Computed values

When SiP3 [Im-3m, cubic] is calculated with DFT (PBEsol), the net magnetic moment is 0.00 μB/atom.